First-principles data

Formula  Space group  System  Functional  Result
zinc-blende GaAs  F-43m  Mg on Ga's site next to O on As's site  HSE06 hybrid DFT  net spin moment (charge 0) 0 μB; net spin moment (charge -1) 1 μB; net spin moment (charge -2) 0 μB
SrCu2O3  No. 59  H substitutional on O (6-fold site), 1 in 24  DFT (PBEsol)  substitution energy 2.53 eV